Computed values

rhombohedral CaGaCl3 in R-3, #148 by vdW-DF3-opt2 => cell volume (hexagonal axes, Z = 6) 863.4 Å³, volume per atom 28.78 Å³